Calculated properties

## HfScRh2Cu2Si4 [C222, No. 21]
GGA-PBEsol results
cell volume V (20 atoms): 290.1 Å³
volume per atom: 14.50 Å³

## Pb3S [P6_3/mcm, No. 193]
r2SCAN+rVV10 results
volume of the conventional unit cell (Z = 2): 228.2 Å³
volume per atom: 28.52 Å³

## WS3 [P4/ncc, No. 130]
PBE+D3(BJ) results
volume of the conventional unit cell (16 atoms): 374.3 Å³

## Bi2Te [P4/nmm, No. 129]
r2SCAN+D4 results
conventional cell volume (Z = 2): 213.1 Å³
volume per atom: 35.52 Å³

## Au3In2 [R-3m]
r2SCAN-L results
cell volume V (hexagonal axes): 343.3 Å³
number of atoms in the cell: 15

## Al4P3As [Amm2]
GGA-PBE results
cell volume V: 345.0 Å³
number of atoms in the cell: 16

## CoAsO4 [C2/m, No. 12]
rVV10 results
volume of the conventional unit cell: 128.3 Å³
number of formula units Z: 2
volume per atom: 10.69 Å³

## RuAgCu2 [Pmm2]
r2SCAN+SOC results
volume of the conventional unit cell (4 atoms): 54.45 Å³

## Ba9La2Ti12O36 [P3m1, No. 156]
r²SCAN results
cell volume: 759.3 Å³
number of formula units Z: 1

## ordered MgIn0.5Ga4.5 [P4/mmm, No. 123]
r²SCAN results
cell volume V (12 atoms): 223.3 Å³

## CsFeCr4Se8 [C2/m, No. 12]
r²SCAN results
unit cell volume: 625.8 Å³
number of formula units Z: 2

## NaNbN2 [R-3m, No. 166]
r2SCANh results
unit cell volume (hexagonal axes, 12 atoms): 142.0 Å³

## PbCaF4 [I4_1/amd, No. 141]
GGA-PBEsol results
conventional cell volume: 363.9 Å³
number of atoms in the cell: 24

## Zn2CdSnO4 [P4mm, No. 99]
PBE+D3 results
volume of the conventional unit cell (8 atoms): 120.9 Å³

## Sm3TiSb5 [P6_3/mcm, No. 193]
r2SCAN+rVV10 results
unit cell volume (18 atoms): 464.2 Å³

## Nb4GaC2As [P-6m2, No. 187]
r²SCAN results
cell volume V: 115.5 Å³
number of formula units Z: 1
volume per atom: 14.43 Å³

## B6NP5 [Pmm2]
PET-OMat-S (machine-learned potential) results
unit-cell volume (Z = 1): 128.7 Å³

## NiPdS2 [P-4m2]
r²SCAN results
unit cell volume: 137.3 Å³
number of atoms in the cell: 8
volume per atom: 17.16 Å³

## KNa2BiF6 [R3, No. 146]
r2SCAN+rVV10 results
conventional cell volume (hexagonal axes, Z = 3): 467.7 Å³
volume per atom: 15.59 Å³

## HfTiS3Se [P1, No. 1]
r2SCAN+D3(BJ) results
cell volume V: 128.1 Å³
number of atoms in the cell: 6

## SiSn [P-3m1]
GGA-PBE results
unit cell volume (12 atoms): 334.3 Å³

## IrPd7 [Fm-3m, No. 225]
r2SCAN+SOC results
unit cell volume (Z = 4): 473.2 Å³
volume per atom: 14.79 Å³

## Zr3TiS8 [R-3m]
r2SCAN+D3(BJ) results
cell volume (hexagonal axes, 36 atoms): 806.6 Å³

## MoPtS4 [P2/m, No. 10]
LDA results
volume of the conventional unit cell (Z = 1): 103.5 Å³
volume per atom: 17.25 Å³

## fluorite-type PtAl2
SCAN results
cell volume V (12 atoms): 202.1 Å³

## LaRuCo2 [C2/m]
GGA-PBEsol results
remark: doubtful: it relaxed to a cell whose proportions differ from the given one's by over 8%
volume of the unit cell (8 atoms): 144.6 Å³

## GeTe [R-3m, No. 166]
vdW-DF-cx results
cell volume V (hexagonal axes): 328.8 Å³
number of formula units Z: 6

## zincblende HgSe
LDA results
volume of the unit cell (8 atoms): 223.5 Å³

## PtSn3S2 [R32, No. 155]
r²SCAN results
conventional cell volume (hexagonal axes): 396.4 Å³
number of formula units Z: 3

## Co4C2AsCl [P-6m2, No. 187]
GGA-PBEsol results
unit cell volume: 84.49 Å³
number of atoms in the cell: 8

## MgGeN2 [P21/c]
GGA-PBEsol results
volume of the conventional unit cell: 198.4 Å³
number of atoms in the cell: 16

## ScB4P5 [R3m, No. 160]
PET-OMat-S (machine-learned potential) results
volume of the unit cell (hexagonal axes, Z = 3): 405.6 Å³